{"formula": "Fd-3m ZnGa2O4(110) on P-4m2 AlInAs2(112) [zincblende (110)]", "xc": "r²SCAN+rVV10", "ideal work of separation (W_sep) [J/m^2]": 1.37, "shortest interfacial contact distance [Å]": 1.80, "interfacial dipole energy [eV]": 0.21}
{"formula": "CeNi4Al", "sg": "#65", "xc": "DFT-r2SCAN", "CIELAB lightness L*": 82, "a* coordinate in CIELAB color space": 0.00, "colour coordinate b*": 3, "CIELAB chroma": 3}
{"formula": "Sc6In2O", "sg": "#225", "case": "(111) facet, half a layer of O termination above Sc3In", "xc": "DFT-r2SCAN", "outward relaxation of surface O atoms relative to the slab center [Å]": -0.43}
{"formula": "NaMo6Se8", "sg": "R-3", "xc": "DFT-r2SCAN", "V_zz(Na) [×10²¹ V/m²]": -1.18, "EFG asymmetry (Na)": 0.00, "Na NQCC (absolute value) [MHz]": 2.98, "frequency of the uppermost Na NQR line [MHz]": 1.49, "V_zz(Mo) [×10²¹ V/m²]": 2.30, "EFG asymmetry (Mo)": 0.97}
{"formula": "Ti2RhAu", "sg": "#123", "xc": "DFT-r2SCAN", "CIELAB lightness L*": 78, "a* coordinate in CIELAB color space": 2, "colour coordinate b*": 3, "CIELAB chroma": 4}
{"formula": "FeOCl", "sg": "#59", "xc": "DFT-r2SCAN", "isotropic shear modulus [GPa]": 19.5, "isotropic Young's modulus [GPa]": 49.0, "effective isotropic Poisson ratio": 0.253, "elastic constant C12 [GPa]": 51.9, "elastic constant C13 [GPa]": 7.7, "elastic constant C33 [GPa]": 18.5}
{"formula": "CaSc2O4", "sg": "#227", "case": "(100) facet", "xc": "DFT-r2SCAN", "VBM depth below vacuum [eV]": 5.4}
{"formula": "Y3TaN4", "sg": "#65", "xc": "DFT-r2SCAN", "driving force (−ΔE) for reaction with solid copper [eV per Cu atom]": 0.00, "relative mass increase Δm/m_0 for the first Cu uptake step [%]": 0.0}
{"formula": "RbAg(NO3)2", "sg": "#14", "xc": "DFT-r2SCAN", "elastic stiffness C11 [GPa]": 37.6, "elastic stiffness C12 [GPa]": 24.5, "elastic stiffness C13 [GPa]": 19.6, "elastic stiffness C22 [GPa]": 46.7, "elastic stiffness C23 [GPa]": 18.3, "elastic stiffness C33 [GPa]": 32.8}
{"formula": "BaCa14Mg", "sg": "#38", "case": "(001) facet, 4 Ca termination above 4 Ca and BaCa2Mg and, on the other side, 4 Ca termination above BaCa2Mg", "xc": "DFT-r2SCAN", "averaged surface energy E_surf [J/m^2]": 0.49, "mean direction-averaged surface stress (tensile positive) [N/m]": 0.0}
{"formula": "Li2CO3·H2O", "sg": "#14", "case": "(101) facet", "xc": "r²SCAN+rVV10", "remark": "about 1.0 eV less on a face of like energy", "surface ionisation potential from a semi-local functional [eV]": 6.81, "surface semi-local DFT electron affinity (EA) [eV]": 0.72}
{"formula": "AgInGeSe4", "sg": "#82", "xc": "DFT-r2SCAN", "n_avg (long-wavelength limit, mean over directions)": 2.765}
{"formula": "Zr2GaC", "sg": "#166", "case": "(11-20) facet, 8.2 Å film", "xc": "DFT-PBEsol", "work function [eV]": 3.2}
{"formula": "CaMg2CuAu4", "sg": "#166", "xc": "DFT-r2SCAN", "Im ε_inter at ħω = 3 eV": 8.0, "Im ε_inter at ħω = 5 eV": 3.4}
{"formula": "CsBaFe2Br8", "sg": "#1", "xc": "r²SCAN+U+rVV10", "separation of the two highest valence bands in the VBM spin channel [eV]": 0.58}
{"formula": "PdSn4", "sg": "#68", "xc": "DFT-r2SCAN", "ρλ along the worst axis [×10⁻¹⁶ Ω m²]": 21.8}
{"formula": "CuZn9O10", "sg": "P1", "xc": "r²SCAN+U+rVV10", "Young's modulus [GPa]": 106}
{"formula": "cubic TiCoSb (100) deposited on chalcopyrite MgGeP2 (001)", "xc": "r²SCAN+rVV10", "shortest interfacial contact distance [Å]": 2.17}
{"formula": "Ga2Al5P7", "sg": "R3m", "xc": "DFT-PBEsol", "elastic constant C13 [GPa]": 45.20, "elastic constant C33 [GPa]": 168.8, "elastic constant C44 [GPa]": 41.97, "ν (Hill average)": 0.267, "Vickers hardness predicted by an empirical model [GPa]": 7.206, "longitudinal sound velocity v_l (polycrystalline) [km/s]": 7.243}
{"formula": "RbTlO2", "sg": "R-3m", "xc": "DFT-r2SCAN", "square root of the per-axis mean-square displacement (MSD) of Rb at 0 K [Å]": 0.047, "square root of the per-axis mean-square displacement (MSD) of Tl at 0 K [Å]": 0.031, "square root of the per-axis mean-square displacement (MSD) of O at 0 K [Å]": 0.061}
{"formula": "Hf2Ni2Ir", "sg": "#127", "xc": "DFT-r2SCAN", "V_zz(Hf) [×10²¹ V/m²]": -2.40, "Hf NQCC (absolute value) [MHz]": 196, "V_zz(Ni) [×10²¹ V/m²]": 8.90, "EFG asymmetry (Ni)": 0.33}
{"formula": "CuInTiTe3", "sg": "#11", "case": "(100) facet", "xc": "DFT-r2SCAN", "work function [eV]": 4.0}
{"formula": "NbPtSi", "sg": "P63mc", "xc": "DFT (LDA)", "density of states N(E) averaged over approximately E_F ± 0.2 eV [states/eV per atom]": 0.660}
{"formula": "Tl3PbCu2F9", "sg": "#12", "xc": "r²SCAN shifted to the HSE06 gap", "photon energy hν at the 1 per micron onset of direct absorption [eV]": 3.80, "computed absorption onset energy minus bandgap [eV]": 0.07, "photon energy hν at the 10 per micron onset of direct absorption [eV]": 4.74, "direct-transition absorption coefficient α(589 nm) [per μm]": 0.00, "ideal solar cell efficiency for a 0.5 μm thick absorber with direct absorption only [%]": 0.2}